DFT results

We ran PET-OMAD-S (machine-learned potential) on WV (space group Pm-3m, #221) and found that its unit cell volume is 28.43 Å³ and its number of atoms in the cell is 2.

We ran optB88-vdW on PtSeTe (space group C2/m, #12) and found that its unit cell volume (12 atoms) is 287.9 Å³.

When ordered Ta2Al0.5Ga0.5 (space group Cmmm, #65) is calculated with PET-OMat-S (machine-learned potential), the conventional cell volume is 209.2 Å³, the number of atoms in the cell is 12 and the volume per atom is 17.44 Å³.

When CuCs2O2 (space group Ibam, #72) is calculated with r2SCAN+rVV10, the unit cell volume (Z = 4) is 450.0 Å³.

When SnBa2Te3 (space group Imm2, #44) is calculated with r2SCAN+rVV10, the conventional cell volume is 482.3 Å³ and the number of atoms in the cell is 12.

When MgB2SeS3 (space group Cm, #8) is calculated with DFT (r2SCAN), the cell volume is 255.5 Å³ and the number of atoms in the cell is 14.

We ran r2SCAN+U on CuCa2O3 (space group Immm, #71) and found that its cell volume V is 149.2 Å³ and its number of formula units Z is 2.

We ran DFT (r2SCAN) on rutile GeO2 and found that its cell volume V (6 atoms) is 56.08 Å³.

When WHfN2 (space group P-6m2, #187) is calculated with DFT (LDA), the cell volume is 42.28 Å³, the number of formula units Z is 1 and the volume per atom is 10.57 Å³.

When Re2YSi2C (space group P4/mmm, #123) is calculated with DFT (r2SCAN), the unit cell volume is 89.52 Å³ and the number of atoms in the cell is 6.

When RhIrMoTa (space group Pmmm, #47) is calculated with DFT (LDA), the volume of the conventional unit cell is 58.57 Å³, the number of formula units Z is 1 and the volume per atom is 14.64 Å³.

We ran PET-OMat-S (machine-learned potential) on IrCeGe3 (space group I4mm, #107) and found that its volume of the unit cell (Z = 2) is 198.4 Å³.

We ran r2SCAN+rVV10 on CsKC4Bi3Se (space group Pm, #6) and found that its unit cell volume (20 atoms) is 522.0 Å³ and its volume per atom is 26.10 Å³.

We ran DFT (r2SCAN) on ScLaF6 (space group R-3m, #166) and found that its cell volume (hexagonal axes, Z = 3) is 311.0 Å³.

When NiAs-type ZrTe (space group P63/mmc) is calculated with SevenNet-l3i5 (machine-learned potential), the cell volume V (Z = 2) is 96.72 Å³ and the volume per atom is 24.18 Å³.

When Hg3GeSeS4 (space group P1) is calculated with DFT (r2SCAN), the cell volume is 230.0 Å³, the number of atoms in the cell is 9 and the volume per atom is 25.56 Å³.